RPBE run on bytízite (Cu3SbSe3) finished: volume of the conventional unit cell (Z = 4) = 625.5 Å³
r²SCAN run on LaAu2ZnSn in P4/nmm finished: unit cell volume = 227.3 Å³, number of formula units Z = 2
r²SCAN run on Hf1 O20 Sn9 in C2/m, #12 finished: cell volume (Z = 2) = 729.0 Å³
MACE-MPA-0+D3(BJ) (machine-learned potential) run on Ir1 Na1 S2 in R-3m, #166 finished: unit cell volume (hexagonal axes) = 204.2 Å³, number of atoms in the cell = 12
PBEsol run on As1 Bi1 Ca1 Mg1 Sr1 in Cmc21, #36 finished: unit cell volume = 591.4 Å³, number of atoms in the cell = 20, volume per atom = 29.57 Å³
PBEsol run on Mo3 Ti1 in Immm, #71 finished: unit cell volume (8 atoms) = 122.1 Å³, volume per atom = 15.27 Å³
r²SCAN run on Nd1 Sb1 Sc1 in I4/mmm, #139 finished: unit cell volume (Z = 4) = 330.7 Å³, volume per atom = 27.56 Å³
r²SCAN+rVV10 run on TlCaBr3 in R3c finished: unit cell volume (hexagonal axes) = 1020 Å³, number of formula units Z = 6
r²SCAN run on Al12 Ru4 Zr3 in Cmcm, #63 finished: unit cell volume (Z = 4) = 1202 Å³
PBEsol run on C1 Ga2 O1 in P-6m2, #187 finished: unit cell volume = 46.41 Å³, number of formula units Z = 1, volume per atom = 11.60 Å³
r²SCAN+rVV10 run on CaGaP in Pnma finished: conventional cell volume = 257.8 Å³, number of atoms in the cell = 12
r²SCAN-L run on Ca1 Hg2 in C2/m, #12 (remark: doubtful) finished: unit-cell volume (12 atoms) = 309.1 Å³, volume per atom = 25.76 Å³
HSE06 run on As1 Cd2 P2 Pb2 Sb1 in C2, #5 finished: volume of the unit cell = 477.2 Å³, number of formula units Z = 2, volume per atom = 29.83 Å³
PBEsol run on Ca4 Ir1 N4 Rh2 Ru1 in Fmmm, #69 finished: cell volume V = 739.9 Å³, number of formula units Z = 4, volume per atom = 15.41 Å³
PET-OMat-S+D3(BJ) (machine-learned potential) run on S8 Se2 Sn5 in P-3m1, #164 finished: cell volume V = 347.0 Å³, number of formula units Z = 1, volume per atom = 23.14 Å³
r²SCAN run on Ba1 K2 O12 S12 in P2/c, #13 finished: conventional cell volume = 1095 Å³, number of atoms in the cell = 54
PBE+D3(BJ) run on Mo1 Se4 Ti1 in P-6m2, #187 finished: cell volume V (6 atoms) = 122.0 Å³, volume per atom = 20.33 Å³
MACE-MPA-0 (machine-learned potential) run on Co2 Ge1 in Pnma, #62 finished: cell volume V (12 atoms) = 138.9 Å³
SevenNet-0 (machine-learned potential) run on Ag5 Ba2 Bi1 S1 Se5 in Cm, #8 finished: volume of the unit cell = 745.4 Å³, number of formula units Z = 2
SevenNet-l3i5 (machine-learned potential) run on Al3 Zn4 in P63/m, #176 finished: unit cell volume = 225.7 Å³, number of formula units Z = 2
r²SCAN+D3(BJ) run on Hf1 S2 Se2 W1 in P3m1, #156 finished: cell volume (6 atoms) = 127.0 Å³
SevenNet-l3i5 (machine-learned potential) run on Ba1 O4 Sn1 Sr1 in Cmc21, #36 finished: unit cell volume (28 atoms) = 456.5 Å³
HSE06 run on monoclinic Ga2S3 finished: conventional cell volume = 446.0 Å³, number of formula units Z = 4, volume per atom = 22.30 Å³
PBEsol run on CrB in Cmcm finished: cell volume V (8 atoms) = 65.08 Å³